When orthorhombic TlGaSe2 (space group I222, No. 23) is calculated with PBE, the unit-cell volume is 441.2 Å³ and the number of formula units Z is 4.

We ran OFR2 on tetragonal LaGeAl3 (space group I4mm, No. 107) and found that its volume of the conventional unit cell (Z = 2) is 203.1 Å³ and its volume per atom is 20.31 Å³.

We ran LDA on trigonal TaTi2S5Se (space group P3m1, No. 156) and found that its unit cell volume (Z = 1) is 163.6 Å³ and its volume per atom is 18.18 Å³.

We ran r²SCAN on cubic In3GaN4 (space group P-43m, No. 215) and found that its unit cell volume is 115.6 Å³, its number of formula units Z is 1 and its volume per atom is 14.45 Å³.

When Ag2ZnSb (space group P4/nmm) is calculated with r2SCAN+rVV10, the volume of the conventional unit cell is 922.6 Å³, the number of atoms in the cell is 48 and the volume per atom is 19.22 Å³.

We ran r²SCAN on monoclinic Ti4B2SnPb (space group P2/m, No. 10) and found that its unit-cell volume is 131.2 Å³ and its number of formula units Z is 1.

When Ca4MgSe5 (space group R-3m) is calculated with r²SCAN, the unit cell volume (hexagonal axes) is 750.4 Å³, the number of atoms in the cell is 30 and the volume per atom is 25.01 Å³.

We ran r2SCAN+rVV10 on trigonal Ge2Te (space group P-3m1, No. 164) and found that its unit cell volume is 328.8 Å³, its number of formula units Z is 4 and its volume per atom is 27.40 Å³.